Cs2K4BiP [P4/mmm, tetragonal]
functional: r2SCAN+rVV10
net magnetic moment: 0.00 μB/formula unit

Li4PdZnGe2 [P-4m2]
functional: r2SCAN
net magnetic moment: 0.00 μB/formula unit

HfZr6Se8 [Fm-3m]
functional: r2SCAN
net magnetic moment: 0.00 μB/formula unit

Li2Te [Pnma, orthorhombic]
functional: HSE06
net magnetic moment: 0.00 μB/formula unit